First-principles data

Bi3Ti3O11 (P2/c); r²SCAN; unit cell volume (68 atoms): 799.0 Å³; volume per atom: 11.75 Å³